DFT results

According to r2SCAN+rVV10, amorphous Hf0.53Sr0.3Sc0.17O1.615 (remark: a learned potential made the glass) has a mass per unit volume of 7.02 g cm⁻³.
At the r2SCAN+rVV10 with HSE06 band edges level, hexagonal AlN(10-10) deposited on tetragonal HfO2(001), fit 4 shows a valence band offset (AlN relative to HfO2) of 1.99 eV and a conduction band offset (AlN relative to HfO2) of 1.33 eV.
At the HSE06 level, GaIn3P3As (Cm) (+2.4% biaxial strain in the (001) plane) shows a lowest zone-center optical phonon frequency (negative if imaginary) of 57.47 1/cm.
According to PBEsol + SOC, PtSbSe (P213) has a median phonon energy weighted by contribution to the resistivity at 77 K of 9.4 meV.
At the r²SCAN level, Na4PbPd3O8 (C2/m) shows an E above hull of 61 meV/atom, an E_coh of 3.77 eV atom⁻¹, a theoretical density of 6.16 g cm⁻³ and a spin-orbit-corrected formation energy per atom of -1.124 eV atom⁻¹.
At the r2SCAN with HSE06's shift level, amorphous Ge0.43Sb0.23Te0.16Se0.18 (remark: a learned potential made the glass; this method failed a lab check: Tauc gap, between like materials) shows a calculated Tauc optical gap of 0.405 eV.
At the r2SCAN with HSE06 band edges level, S vacancy in Mg2CdS3 (Fdd2) (site 16b at 0.01 0.08 0.88) (remark: further charges may be stable) shows an E_ZPL (hole capture, initial charge +1) of 2.08 eV, a mean phonon energy of the q → q + 1 hole-capture transition with q = +1 of 17 meV and a classical hole capture barrier from the configuration coordinate diagram (initial charge +1) of 0.15 eV.
According to r2SCAN shifted to the HSE06 gap, KYbP2O7·2H2O (P21/c) has a refractive index at 589 nm in a direction 34° from the a axis of 1.51, a n (λ = 589 nm, E at 31° to c) of 1.52 and a refractive index nb at 589 nm of 1.52.